Cs4Hg2PbSn [No. 38] by r2SCAN shifted to the HSE06 gap + SOC → static refractive index n(0) 3.33, high-frequency relative permittivity 11.1, refractive index at a wavelength of 589 nm 3.18, optical birefringence (λ → ∞) 0.815, birefringence at a wavelength of 589 nm 1.343, lowest photon energy with direct absorption coefficient α_dir ≥ 1 μm⁻¹ 0.80 eV
SrLaAgIn, film, in (110) orientation,, ~8 Å thick, outermost In replaced by Al by HISS+SOC → DOS within ~0.2 eV of EF 0.612 states/eV per atom
Pr3Pd6Sb5 [No. 59], neutral praseodymium monovacancy (V_Pr), Wyckoff position 2a at (0.25, 0.25, 0.24), Pr-rich limit by r2SCAN meta-GGA → defect formation enthalpy ΔHf 4.04 eV
TiPtAuCu [No. 119] by r2SCAN meta-GGA → lowest zone-center optical phonon frequency (negative if imaginary) 85.22 cm-1
MgGa2SiN4 [I-42m], at 6 GPa by r2SCAN meta-GGA → lowest zone-center optical phonon frequency (negative if imaginary) 216.4 cm-1, mean clamped-ion dielectric constant 4.711, n_avg (long-wavelength limit, mean over directions) 2.170, birefringence Δn (ne − no) 0.017
KTmTe2 [R-3m] by r2SCAN+rVV10 (remark: 4f levels left out) → calculated direct band gap 2.68 eV, calculated Eg (with SOC) 1.30 eV, calculated lowest direct bandgap including spin-orbit interaction 2.26 eV
C9H10N4O2S [No. 2] by r2SCAN+rVV10 → me* 9.20 m₀
Rb4CdU3O12 [No. 229] by r2SCAN meta-GGA → asymmetry parameter of the electric field gradient at U 0.00
Ta2NbB4 [No. 71] by HSE06 hybrid DFT → DOS within ~0.2 eV of EF 0.222 states/eV per atom
Y5Mg8Cu5 [No. 51] by r2SCAN meta-GGA → DOS at the Fermi level 0.76 per eV per atom
BaYCuSe3 [No. 63], electrons in the conduction band by HSE06 + SOC → Seebeck coefficient (1e+18 cm⁻³ doping, 600 K) -509 uV/K, Seebeck coefficient (1e+19 cm⁻³ doping, 600 K) -313 uV/K, Seebeck coefficient (1e+20 cm⁻³ doping, 600 K) -135 uV/K
NiAs-type nickel polonide by r2SCAN meta-GGA → interband imaginary permittivity ε″ at 0.5 eV 79, interband imaginary permittivity ε″ at 0.75 eV 39, interband imaginary permittivity ε″ at 1 eV 23, interband imaginary permittivity ε″ at 1.25 eV 21, interband imaginary permittivity ε″ at 1.5 eV 21, interband imaginary permittivity ε″ at 2 eV 16
CsPt2B2 [No. 12] by r2SCAN meta-GGA → daylight transmittance of a 10 nm film 80 %, width of the photon-energy range with hyperbolic dispersion 1.00 eV, mean imaginary dielectric constant ε₂ due to interband transitions at wavelengths of 800 to 2500 nm 0.09
SrCr5Se8 [No. 8] by HSE06 hybrid DFT → calculated bandgap Eg for a single spin orientation 1.93 eV
lithium tartrate [No. 20] by r2SCAN meta-GGA (remark: signs depend on the cell's orientation) → second-harmonic generation coefficient d14 0.10 pm/V
GaHf3N2 [P63/mmc] by r2SCAN meta-GGA (remark: metallic, and in good metals electrons carry most of the heat) → B/G 1.52, speed of longitudinal sound waves 5.46 km s⁻¹, transverse acoustic velocity 3.23 km s⁻¹, vm 3.58 km s⁻¹, Debye characteristic temperature 442 K, theoretical minimum κL 1.1 W/m-K